According to DFT-PBE, In2TeN (space group R-3m) has a unit cell volume (hexagonal axes) of 252.4 Å³ and a number of formula units Z of 3. According to DFT (r2SCAN), TiV5Pt2 (space group P-4m2) has a unit-cell volume of 112.2 Å³ and a number of atoms in the cell of 8. At the SOGGA level, Sc3Ti5C8 (space group R-3m) shows a cell volume (hexagonal axes) of 512.0 Å³, a number of atoms in the cell of 48 and a volume per atom of 10.67 Å³. At the MACE-MPA-0 (machine-learned potential) level, BaSrPb2O6 (space group P4mm) shows a unit cell volume of 162.1 Å³, a number of atoms in the cell of 10 and a volume per atom of 16.21 Å³. At the PET-OMat-S (machine-learned potential) level, calcite-type ScBO3 (space group R-3c) shows a conventional cell volume (hexagonal axes) of 308.3 Å³ and a number of atoms in the cell of 30. According to PET-OMAD-S (machine-learned potential), YScIn2N4 (space group P4/mmm) has a volume of the conventional unit cell of 101.9 Å³ and a number of atoms in the cell of 8. At the DFT-PBE level, TaVP2 (space group Imm2) shows a cell volume of 117.9 Å³, a number of atoms in the cell of 8 and a volume per atom of 14.74 Å³. At the DFT (r2SCAN) level, MnCuAs (space group Amm2) shows a volume of the unit cell (Z = 6) of 299.3 Å³ and a volume per atom of 16.63 Å³. At the DFT (LDA) level, Co2NbSi2 (space group I4/mmm) shows a unit cell volume (Z = 2) of 122.6 Å³. According to WC, GeSe2 (space group P3121) has a unit cell volume (Z = 3) of 240.0 Å³. At the DFT (r2SCAN) level, KCaLaH6 (space group P-6) shows a unit-cell volume of 125.2 Å³ and a number of formula units Z of 1. According to r²SCAN+rVV10, Ge3Si6C5 (space group R3m) has a unit cell volume (hexagonal axes) of 539.5 Å³ and a number of formula units Z of 3. According to hybrid DFT (HSE06), AgCu2Ru5 (space group Cm) has a cell volume (Z = 2) of 216.4 Å³. At the hybrid DFT (HSE06) level, TlInThF6 (space group P-6) shows a volume of the conventional unit cell (Z = 1) of 161.1 Å³ and a volume per atom of 17.90 Å³. At the hybrid DFT (HSE06) level, YAu2 (space group I4/mmm) shows a unit cell volume (6 atoms) of 125.3 Å³. At the DFT-PBE level, rock-salt TiN (space group Fm-3m) shows a unit-cell volume of 76.95 Å³ and a number of formula units Z of 4.